Simulation summary

When tetragonal Ca2CrPt7P3 (#119) is calculated with r²SCAN, the cell volume V (26 atoms) is 435.0 Å³.
We ran MACE-MPA-0 (machine-learned potential) on orthorhombic Mg5InGa2 (#21) and found that its volume of the conventional unit cell is 344.8 Å³, its number of formula units Z is 2 and its volume per atom is 21.55 Å³.
When orthorhombic Ta2S5 (#55) is calculated with LDA, the cell volume is 331.8 Å³ and the number of formula units Z is 2.
We ran r²SCAN+rVV10 on hexagonal Mg(SH)Cl (#186) and found that its cell volume is 147.6 Å³ and its number of atoms in the cell is 8.
When beta-Cr2N is calculated with r²SCAN+rVV10, the cell volume is 84.71 Å³, the number of atoms in the cell is 9 and the volume per atom is 9.412 Å³.
When trigonal Cu2Ga (#164) is calculated with PET-OMAD-S (machine-learned potential), the unit cell volume (Z = 2) is 74.29 Å³.
When orthorhombic V2SnSiO8 (#44) is calculated with GGA-PBEsol, the unit cell volume is 236.0 Å³ and the number of formula units Z is 2.
When YTe3 (Cmcm) is calculated with rev-vdW-DF2, the volume of the conventional unit cell is 479.2 Å³ and the number of formula units Z is 4.
We ran PET-MAD-S 1.6 (machine-learned potential) on orthorhombic RaAg2SiSe4 (#23) (remark: doubtful: it relaxed to a cell whose proportions differ from the given one's by over 8%) and found that its conventional cell volume is 442.4 Å³ and its number of atoms in the cell is 16.
We ran GGA-PBEsol on triclinic PbGe5Si10 (#1) and found that its cell volume (16 atoms) is 348.6 Å³.
We ran PBE+D4 on orthorhombic CdZn3Se4 (#38) and found that its unit cell volume (16 atoms) is 410.6 Å³.
When trigonal In2GaAlP4 (#156) is calculated with PET-OMat-S (machine-learned potential), the cell volume (8 atoms) is 188.7 Å³.
We ran PET-OMAD-S (machine-learned potential) on monoclinic GaAlS2Se (#8) and found that its volume of the unit cell (Z = 2) is 224.3 Å³.
When TiPt2Se3Te3 (P3m1) is calculated with rVV10, the unit-cell volume is 222.5 Å³ and the number of atoms in the cell is 9.
We ran SevenNet-l3i5+D3(BJ) (machine-learned potential) on orthorhombic InAlPSb (#25) and found that its cell volume V is 108.3 Å³, its number of atoms in the cell is 4 and its volume per atom is 27.07 Å³.
When rhombohedral KLi2Sr4Si2Cl3 (#166) is calculated with HSEsol, the volume of the conventional unit cell (hexagonal axes, 36 atoms) is 980.6 Å³.
We ran MEAM (force field) on cubic Pt (#225) and found that its unit cell volume is 60.11 Å³ and its number of atoms in the cell is 4.
When tetragonal GaSb (#123) is calculated with GGA-PBEsol, the cell volume (2 atoms) is 46.80 Å³.
When anatase-type SnO2 is calculated with SevenNet-0 (machine-learned potential), the unit cell volume (Z = 4) is 170.9 Å³.
We ran GGA-PBEsol on PrRh4Ga (P6/mmm) and found that its conventional cell volume is 202.6 Å³, its number of atoms in the cell is 12 and its volume per atom is 16.88 Å³.
When hexagonal NaH (#194) is calculated with r²SCAN, the volume of the conventional unit cell is 65.96 Å³ and the number of formula units Z is 2.
We ran mBEEF on cubic La6Al2CO (#225) and found that its unit cell volume is 1063 Å³ and its number of atoms in the cell is 40.
When La2NiC2 (I4/mmm) is calculated with TM, the unit cell volume (10 atoms) is 183.2 Å³.
When FeV3N4 (P63/mmc) is calculated with r²SCAN, the cell volume V (Z = 2) is 135.8 Å³.